Li4CuPBrCl in Imm2 by HSE06 hybrid DFT → mass density 2.315 g/cc, mean nearest-neighbour distance 2.383 Å, length of lattice vector a 4.177 Å, b lattice parameter 6.179 Å, unit cell dimension c 13.21 Å, avg. NN distance at the P site (6 neighbors) 2.310 Å
TlPb in P63/mmc by DFT-LDA → mass density 12.14 g/cc, energy relative to competing phases 7 meV atom⁻¹, DOS at the Fermi level 0.51 per eV per atom
GeSi7 in Cm, monoclinic by r2SCAN meta-GGA → mass density 2.733 g/cc, mean nearest-neighbour distance 2.359 Å, length of lattice vector a 12.82 Å, b lattice parameter 3.867 Å, unit cell dimension c 6.697 Å, cell angle beta (conventional cell) 100.0 °
MgTaSbO6 in Pbcn, orthorhombic by r²SCAN+rVV10 → mass density 7.08 g/cc, energy relative to competing phases 15 meV atom⁻¹, cohesive energy of the solid 5.93 eV atom⁻¹
BaTbMn2O6 in Cmmm, orthorhombic by r²SCAN+U → mass density 7.20 g/cc
V3Cu in Pm-3n, cubic by r2SCAN meta-GGA → mass density 6.980 g/cc, mean nearest-neighbour distance 2.413 Å, length of lattice vector a 4.687 Å, avg. NN distance at the Cu site (12 neighbors) 2.620 Å
FeGeSbO6 in P-31c, trigonal by r²SCAN+U → mass density 6.09 g/cc, energy relative to competing phases 72 meV atom⁻¹
Cs4MoS4 in P-43m, cubic by DFT (PBEsol) → mass density 3.881 g/cc, mean nearest-neighbour distance 2.822 Å, length of lattice vector a 6.864 Å, avg. NN distance at the Cs site (7 neighbors) 3.555 Å
CoSbO4 in Cmmm, orthorhombic by r²SCAN+U → mass density 6.68 g/cc, SOC-corrected formation energy -1.409 eV atom⁻¹
SnTe2 in I-42d, tetragonal by r2SCAN meta-GGA → mass density 5.17 g/cc, energy relative to competing phases 30 meV atom⁻¹, cohesive energy of the solid 2.75 eV atom⁻¹
MgCo6P4 in P-6m2, hexagonal by r2SCAN meta-GGA → mass density 6.78 g/cc, energy relative to competing phases -7 meV atom⁻¹, cohesive energy of the solid 4.50 eV atom⁻¹, DOS at the Fermi level 0.40 per eV per atom
K2AsSe3 in C2/m, monoclinic by r²SCAN+rVV10 → mass density 3.21 g/cc, energy relative to competing phases 36 meV atom⁻¹, cohesive energy of the solid 3.02 eV atom⁻¹
Ga4Al2N5Sb in Cm, monoclinic by r2SCAN meta-GGA → mass density 5.337 g/cc, mean nearest-neighbour distance 1.970 Å, length of lattice vector a 12.15 Å, b lattice parameter 3.193 Å, unit cell dimension c 8.555 Å, cell angle beta (conventional cell) 100.2 °
HfMnAuRh in F-43m, cubic by r2SCAN meta-GGA → mass density 13.11 g/cc, mean nearest-neighbour distance 2.799 Å, length of lattice vector a 6.464 Å, avg. NN distance at the Au site (8 neighbors) 2.799 Å
melt-quenched amorphous Fe76Si13B11 (at.%) by r2SCAN meta-GGA (remark: a learned potential made the glass) → ρ 7.01 g/cc
Y4Zn3Ga in R-3m, rhombohedral by r2SCAN meta-GGA → mass density 5.69 g/cc, energy relative to competing phases 15 meV atom⁻¹, cohesive energy of the solid 3.43 eV atom⁻¹, DOS at the Fermi level 0.86 per eV per atom
Ag2Al3 in I4/mmm by r2SCAN meta-GGA → mass density 6.001 g/cc, mean nearest-neighbour distance 2.842 Å, length of lattice vector a 2.846 Å, unit cell dimension c 20.26 Å, avg. NN distance at the Ag site (12 neighbors) 2.852 Å
TaMo7F48 in I4/m, tetragonal by r2SCAN meta-GGA → mass density 3.23 g/cc, energy relative to competing phases 35 meV atom⁻¹, cohesive energy of the solid 4.29 eV atom⁻¹
Au2HfS3 in C2/m, monoclinic by r²SCAN+rVV10 → mass density 8.11 g/cc, energy relative to competing phases 175 meV atom⁻¹, cohesive energy of the solid 4.68 eV atom⁻¹
Y2SnS4 in R-3m, rhombohedral by r2SCAN meta-GGA → mass density 3.86 g/cc, energy relative to competing phases 124 meV atom⁻¹, cohesive energy of the solid 5.06 eV atom⁻¹
orthorhombic YCoO3 by r²SCAN+U → mass density 6.35 g/cc
In2SiS5 in P63/mmc by r²SCAN+rVV10 → mass density 4.02 g/cc, energy relative to competing phases 252 meV atom⁻¹, cohesive energy of the solid 3.70 eV atom⁻¹
melt-quenched amorphous Co44Fe43B13 (at.%) by r2SCAN meta-GGA (remark: a learned potential made the glass) → ρ 7.97 g/cc
Sr4AlMoO8 in Cmmm, orthorhombic by r²SCAN+U → mass density 5.34 g/cc